Simulation summary

r2SCAN predicts that CaSc3(BO3)4 (R32, rhombohedral) has a calculated width of the forbidden gap in the insulating spin sub-band of 5.40 eV.
r²SCAN+U gives Eu2BiFeO7 (Imma, orthorhombic) a calculated width of the forbidden gap in the insulating spin sub-band of 1.70 eV.
r²SCAN+rVV10 gives Ag5UCl12 (P-1, triclinic) a calculated width of the forbidden gap in the insulating spin sub-band of 1.12 eV.
r²SCAN+U predicts that Ce5V2O12 (P1, triclinic) has a calculated width of the forbidden gap in the insulating spin sub-band of 3.67 eV.
r²SCAN+rVV10 predicts that Ag3ReBr6Cl2 (C2/m, monoclinic) has a calculated width of the forbidden gap in the insulating spin sub-band of 1.03 eV.